Simulation summary

[PBEsol] Au2In2Sb (P-3m1), uniaxial [11-20] strain of -1.5%: lowest q = 0 optical phonon frequency ν_opt (minus sign if imaginary) = 50.12 cm^-1
[r2SCAN+rVV10] Cmc21 MoP2(010) on P42/nmc HfO2(001) (remark: this method failed a lab check: work of separation): ideal work of separation = 0.83 J/m2
[r2SCAN] Ca2HfGeO6 (Cmc2_1): cell volume per atom = 12.8 A^3/atom
[HSE06] Ag2NiGeS4 (P1): theoretical smallest valence-to-conduction band separation at the same k-point = 1.90 eV
[r2SCAN+rVV10] Mo(110)–trigonal boria-type B2O3(01−11) interface (remark: this method failed a lab check: a work of adhesion's change between two substrates): ideal work of separation = 0.760 J/m2, work of adhesion (capped at twice the metal surface energy) = 0.759 J/m2, equilibrium contact angle = 141 degrees
[r2SCAN shifted to the HSE06 gap] Fr2Na3H5 (C2/m): photon energy at which the direct absorption coefficient reaches 1 μm⁻¹ = 4.16 eV, theoretical absorption onset relative to the band gap = 0.16 eV, photon energy at which the direct absorption coefficient reaches 10 μm⁻¹ = 4.46 eV, direct absorption coefficient at 589 nm = 0.00 per μm, η_max of an ideal 0.5 μm thick solar cell (direct transitions only) = 0.0 %
[r2SCAN+U] AgMgMnCl6 (P-31c): average Bader charge of Ag = 0.79 e, average Bader charge of Mg = 1.74 e, average Bader charge of Mn = 1.55 e, average Bader charge of Cl = -0.68 e
[r2SCAN and r2SCAN+rVV10] BaSrAuSb (F-43m): frequency of the highest polar LO mode = 137 cm^-1